First-principles data

1. Pt7InP2 (space group I4/mmm): r2SCAN energy above the convex hull 59 meV atom⁻¹, cohesive energy 5.34 eV per atom, electronic DOS g(EF) 0.24 per eV per atom, unrenormalized Sommerfeld coefficient γ0 5.6 mJ/(mol K²), ρ 16.31 g/cm^3, formation energy per atom including spin-orbit coupling -0.404 eV per atom
2. Pt4SnSi (space group R-3m): r2SCAN energy above the convex hull 68 meV atom⁻¹, cohesive energy 5.67 eV per atom, electronic DOS g(EF) 0.18 per eV per atom, unrenormalized Sommerfeld coefficient γ0 2.58 mJ/(mol K²), ρ 15 g/cm^3, formation energy per atom including spin-orbit coupling -0.514 eV per atom
3. Sc4Co3Ru (space group P4/mmm): r2SCAN energy above the convex hull 5 meV atom⁻¹, cohesive energy 4.94 eV per atom, electronic DOS g(EF) 0.37 per eV per atom, unrenormalized Sommerfeld coefficient γ0 6.88 mJ/(mol K²), ρ 6.03 g/cm^3
4. ScCr6P4 (space group P-6m2): r2SCAN energy above the convex hull 21 meV atom⁻¹, cohesive energy 4.12 eV per atom, electronic DOS g(EF) 0.32 per eV per atom, unrenormalized Sommerfeld coefficient γ0 8.2 mJ/(mol K²), ρ 5.24 g/cm^3